Calculated properties

We ran r2SCAN on tetragonal Ga3Ce5 (I4/mcm, No. 140) and found that its magnetisation is 0.35 T.
When tetragonal ordered LaIn0.5Al0.5 (P4/mmm, No. 123) is calculated with PBEsol+D3(BJ) (remark: doubtful: it includes the strain energy of another functional's geometry), the energy of formation is -0.38 eV/atom.
We ran r2SCAN+rVV10 shifted to the HSE06 gap on monoclinic SiCH2Cl3 (P2_1/c, No. 14) and found that its refractive index at long wavelengths is 1.67, its electronic permittivity is 2.79, its refractive index at 589 nm is 1.69, its birefringence at long wavelengths is 0.033, its birefringence at 589 nm is 0.035 and its Abbe number is 51.
We ran r2SCAN on MgIrB (P-6m2) and found that its plasma frequency is 7.06 eV, its rms Fermi velocity is 10.3 ×10⁵ m/s, its resistivity times mean free path is 11.0 ×10⁻¹⁶ Ω m², its lowest plasma frequency is 6.55 eV, its highest plasma frequency is 7.30 eV and its resistivity times mean free path along best axis is 10.3 ×10⁻¹⁶ Ω m².
When rhombohedral Cr3Li3SiO8 (R-3m, No. 166) is calculated with r2SCAN+U, the mean Bader basin volume (Li) is 2.9 Å³, the mean Bader basin volume (Cr) is 7.7 Å³, the mean Bader basin volume (Si) is 2.5 Å³ and the mean Bader basin volume (O) is 12.7 Å³.
When a random mixed crystal of CrFeB (I4/mcm, No. 140) is calculated with r2SCAN, the mixing energy is 65.7 meV/atom, the interaction parameter is 0.394 eV per shared site, the net spin moment is 0.71 μB/atom, the density is 7.15 g/cm³ and the volume above Vegard's law is 0.0 %.
We ran r2SCAN on monoclinic SnRhAs (P2_1/c, No. 14) and found that its resistivity times mean free path along worst axis is 31.2 ×10⁻¹⁶ Ω m².
We ran Boltzmann equation in r2SCAN on Y2PtSe (Cmcm) (remark: without scattering by electrons; metallic, and in good metals electrons carry most of the heat; the lattice part leaves out scattering by electrons, so may be too high) and found that its ratio of the best direction's lattice thermal conductivity to the worst's at 300 K by the Boltzmann equation in r2SCAN is 2.33, its lattice thermal conductivity in its worst direction at 300 K by the Boltzmann equation in r2SCAN is 2.33 W/(m K) and its mean lattice thermal conductivity in r2SCAN at 300 K is 4.3 W/(m K).
We ran r2SCAN+rVV10 on tetragonal TaKCs2Po4 (I-42m, No. 121) and found that its distance to the next valence band is 0.00 eV.
We ran r2SCAN on rhombohedral CuPt3Sc4 (R-3m, No. 166) and found that its elastic constant (C11) is 202 GPa, its elastic constant (C12) is 106 GPa, its elastic constant (C13) is 99.7 GPa, its elastic constant (C33) is 204 GPa, its elastic constant (C44) is 42.4 GPa and its elastic constant (C14) is -7.7 GPa.
When YbAl3(BO3)4 (R32) is calculated with r2SCAN, the site moments (Yb) is 0.94 μB.
We ran Boltzmann equation in the hybrid HSE06 on SrTh4V6O24 (C2) (temperature: 300) and found that its mean lattice thermal conductivity in HSE06 at 300 K is 2.24 W/(m K), its lattice thermal conductivity in its worst direction at 300 K by the Boltzmann equation in HSE06 is 1.90 W/(m K), its ratio of the best direction's lattice thermal conductivity to the worst's at 300 K by the Boltzmann equation in HSE06 is 1.48, its mean width of the phonons, as a share of their frequency, in HSE06 at 300 K is 2.4 % and its share of the lattice thermal conductivity that is tunnelling between modes at 300 K by the Boltzmann equation in HSE06 is 23.10 %.
When alpha-Gd2S3(001) (15.1 Å thick) is calculated with r2SCAN, the largest spin moment on one atom is 6.787 μB.
When hexagonal AlMgY3S7 (P6_3, No. 173) (T/K = 300) is calculated with r2SCAN, the cubic forces at classical thermal displacements percent of harmonic is 17, the four phonon percent of heat carrying phonons scattering is 4 and the tunnelling percent of conductivity is 14.
We ran r2SCAN+rVV10 shifted to the HSE06 gap on C10H8Br2Cl2CuN2 (P21/c) and found that its refractive index at long wavelengths is 1.81, its electronic permittivity is 3.26, its refractive index at 589 nm is 1.84, its birefringence at long wavelengths is 0.258, its birefringence at 589 nm is 0.273 and its Abbe number is 30.
When monoclinic Al2La3Ge4 (C2/m, No. 12) is calculated with r2SCAN, the shear modulus is 25.7 GPa, the Young's modulus is 68.9 GPa, the Poisson ratio is 0.34, the density is 6.02 g/cm³, the hydrostatic bulk modulus is 70.1 GPa and the universal anisotropy index is 4.1.